NiCuZn₆ in I4/mmm | r2SCAN | Ni-3d N(EF) per eV per Ni atom 0.37 | Cu-3d N(EF) per eV per Cu atom 0.052 | Zn-3d N(EF) per eV per Zn atom 0.005
TaVW2 in F-43m | r2SCAN | computed band gap with SOC 0.00 eV